## rock-salt HgO (space group Fm-3m)
r2SCAN+D3(BJ) results
cell volume V: 114.5 Å³
number of atoms in the cell: 8

## ordered LiBa0.5Sr0.5N (space group P-4m2, no. 115)
r2SCAN results
cell volume V (6 atoms): 115.6 Å³
volume per atom: 19.26 Å³

## α-quartz SiO2
PET-MAD-S 1.6 (machine-learned potential) results
cell volume V: 113.8 Å³
number of formula units Z: 3
volume per atom: 12.65 Å³

## ZrNi5 (space group Cmmm, no. 65)
AM05 results
cell volume V: 142.2 Å³
number of atoms in the cell: 12
volume per atom: 11.85 Å³

## rock-salt GeSe (space group Fm-3m, no. 225)
SG4 results
cell volume V (8 atoms): 169.1 Å³
volume per atom: 21.14 Å³

## WGeSi (space group I4mm, no. 107)
MACE-MPA-0 (machine-learned potential) results
cell volume V: 86.48 Å³
number of formula units Z: 2

## BaPd2Sn2 (space group P-1, no. 2)
PET-OMAD-S (machine-learned potential) results
cell volume V (5 atoms): 122.6 Å³
volume per atom: 24.52 Å³

## Li2BeSi (space group F-43m)
PBE results
cell volume V: 188.0 Å³
number of atoms in the cell: 16

## Ti3Sn (space group Pm-3m, no. 221)
SevenNet-l3i5 (machine-learned potential) results
cell volume V: 72.35 Å³
number of atoms in the cell: 4
volume per atom: 18.09 Å³

## MgScCuTe3 (space group P2_1/m, no. 11)
r2SCAN results
cell volume V (Z = 2): 307.8 Å³

## RbNaS2 (space group P-62m, no. 189)
r2SCAN+rVV10 results
cell volume V: 343.6 Å³
number of formula units Z: 3

## AgHgO (space group P4/mmm)
SevenNet-0 (machine-learned potential) results
cell volume V: 55.00 Å³
number of atoms in the cell: 3